Crystal & Space group & Theory & Result \\
\hline
La2Pt4AuSb3 & P-4m2 & r2SCAN & average volume of lanthanum atoms by Bader partitioning 22.6 Å^3; average volume of platinum atoms by Bader partitioning 23.6 Å^3; average volume of gold atoms by Bader partitioning 21.5 Å^3; average volume of antimony atoms by Bader partitioning 21.2 Å^3 \\
GaY2Sb4 & P-4m2 & r2SCAN & cell volume per atom 27.3 Å³ per atom \\